* intermetallic BaSr7Ca5 [#44]: r2SCAN nearest neighbours (Ca–Ca) 3.81 Å, nearest neighbours (Sr–Ca) 3.95 Å, nearest neighbours (Sr–Sr) 4.03 Å, nearest neighbours (Ba–Sr) 4.69 Å